Computed values

K2Ni2CrF9 (P4mm, No. 99) was studied in DFT (PBE), where its total magnetic moment per formula unit equals 0.00 μB.

Fe6GaCd (P4/mmm) was studied in r2SCAN meta-GGA (remark: another spin order may be lower), where its total magnetic moment per formula unit equals 15.37 μB.

HgAu4Ge2S7 (Cc) was studied in r2SCAN meta-GGA, where its total magnetic moment per formula unit equals 0.00 μB.

Rb3As (P6_3/mmc, No. 194) was studied in optB86b-vdW, where its total magnetic moment per formula unit equals 0.00 μB.